Q: What does DFT-r2SCAN give for PdTeS (C2/m)?
A: The colour CIELAB (L*) is 82, the colour CIELAB (a*) is 0.00, the colour CIELAB (b*) is 8 and the colour CIELAB (C*) is 8.

Q: What does DFT-r2SCAN give for FeNi4Rh (P6/mmm)?
A: The interband ε2 (3 eV) is 14 and the interband ε2 (5 eV) is 4.8.

Q: What does DFT-HSE06 give for the point defect Ta_Si in a-Si4N2O5 (mean over sites) (remark: this method failed its lab check in oxides; a learned potential made the glass; HSE06 spreads holes too much in silica)?
A: The transition level above valence band (+1/0) is 3.07 eV, the transition level below conduction band (+1/0) is 2.39 eV, the transition level above valence band (0/-1) is 3.93 eV and the transition level below conduction band (0/-1) is 1.52 eV.

Task: estimate the DFT-r2SCAN result for ZrTa2N (P4/nmm).
Answer: unscreened plasma energy of free electrons 4.65 eV, least unscreened plasma energy over polarisations 3.85 eV, lowest plasmon 20.27 eV, plasmonic quality −ε1/ε2 at 633 nm 0.47, sunlight absorbed by an opaque piece 38 % and daylight through a 10 nm film 29 %

Task: estimate the DFT-r2SCAN result for monoclinic Nb3Dy2Si4 (P21/c, #14).
Answer: energy of the cheapest swap of two unlike atoms 1.72 eV

Q: What does r2SCAN+U+rVV10 give for monoclinic ordered Zr0.5Ti0.5Br2 (Cm, #8)?
A: The net moment is 0.0 μB per atom.

Task: estimate the DFT-r2SCAN result for tetragonal LuLiO2 (I41/amd, #141) (-0.75% biaxial strain in the (110) plane).
Answer: calculated band gap 4.8 eV

Task: estimate the DFT-r2SCAN result for rhombohedral Au3Mg2Sc2 (R-3m, #166).
Answer: energy of formation -0.6 eV per atom

Q: What does DFT-HSE06 give for rhombohedral In3Se4 (R-3m, #166)?
A: The density of states within about 0.4 eV of the Fermi level is 0.150 states/eV per atom.

Q: What does HSE06 with spin–orbit coupling give for mobile holes (h⁺) in orthorhombic BaSi6N8 (Imm2, #44)?
A: The highest power factor over relaxation time (300 K) is 19 ×10¹⁰ W/(m K² s), the highest power factor over relaxation time (600 K) is 34 ×10¹⁰ W/(m K² s) and the highest power factor over relaxation time (900 K) is 39 ×10¹⁰ W/(m K² s).

Task: estimate the DFT-r2SCAN result for a (001)-oriented tetragonal Pt8Ge surface (I4/mmm, #139) (7.9 Å film).
Answer: work function 5.5 eV

Task: estimate the DFT-r2SCAN result for cubic ReBa2KO6 (Fm-3m, #225).
Answer: volume 16 Å³ per atom

Q: What does DFT-r2SCAN give for tetragonal ordered W0.5Mo0.5Pt (I4/mmm, #139)?
A: The volume is 15 Å³ per atom.

Q: What does r2SCAN+rVV10 give for monoclinic TiPrCsSe4 (P21/m, #11)?
A: The distance to the next valence band is 0.01 eV.

Q: What does r2SCAN+rVV10 give for monoclinic InSe?
A: The electrons per atom (filled shells, In 5s) is 1.1, the band centre from the valence band top (filled shells, In 5s) is -5.20 eV, the electrons per atom (filled shells, In 5p) is 1.6, the electrons per atom (filled shells, Se 4p) is 4.5 and the band centre from the valence band top (filled shells, Se 4p) is -2.54 eV.

Q: What does r2SCAN+rVV10 give for a-Ta–Ti–O (21.2 at.% Ta, 8.6 at.% Ti and 70.2 at.% O) (remark: a learned potential made the glass)?
A: The harmonic heat capacity (100 K) is 0.143 J/(g K), the harmonic heat capacity (150 K) is 0.213 J/(g K), the harmonic heat capacity (200 K) is 0.268 J/(g K), the harmonic heat capacity (250 K) is 0.310 J/(g K), the harmonic heat capacity (300 K) is 0.341 J/(g K) and the harmonic heat capacity (400 K) is 0.383 J/(g K).

Task: estimate the PBEsol+DMFT result for hexagonal Pd6TiY2 (P6/mmm, #191).
Answer: largest lasting moment of a d shell in the paramagnet 0.520 μB, largest instantaneous moment of a d shell 1.717 μB and mass enhancement of the quasiparticles 1.232

Task: estimate the r2SCAN+rVV10 result for a random alloy of Hf0.889Zr0.111Se2 (P-3m1).
Answer: energy of formation -1.5 eV per atom

Q: What does DFT-r2SCAN give for tetragonal GaIn4IrLa (P4/mmm, #123)?
A: The quadrupole coupling size (In) is 434 MHz, the highest NQR line (In) is 71.1 MHz, the field gradient Vzz (Ga) is 4.76 ×10²¹ V/m², the field gradient's asymmetry (Ga) is 0.00, the quadrupole coupling size (Ga) is 19.7 MHz and the highest NQR line (Ga) is 9.85 MHz.

Task: estimate the DFT-r2SCAN result for a random alloy of Cu0.75Ag0.25AlS2 (I-42d).
Answer: energy of formation -0.9 eV per atom

Task: estimate the r2SCAN with spin–orbit coupling result for tetragonal Hf3Ba4O10 (I4/mmm, #139).
Answer: valence spin splitting 0.00 meV, valence spin splitting coefficient α 0.00 eV Å, conduction spin splitting 0.00 meV and conduction spin splitting coefficient α 0.00 eV Å

Q: What does B3LYP give for a neutral Sc vacancy (site 4 of 4) in YSc4InN6 (Pm) (24-atom cell) (remark: doubtful: the moment doesn't fit the electron count, so bands are partly filled on this k-mesh)?
A: The calculated widest gap near the Fermi level is 1.376 eV, the calculated gap between filled and empty levels is 0.000 eV, the net spin moment of the cell is 2 μB and the largest spin moment on one atom is 0.564 μB.

Q: What does AM05 give for CaCdSe2 (R-3m)?
A: The bulk modulus is 59 GPa.

Q: What does DFT-r2SCAN give for a neutral Hg-on-Cd antisite (site 4 of 4) in MgCd4Hg3S8 (P3m1) (48-atom cell, from the pure elements)?
A: The defect formation energy is 1.2 eV.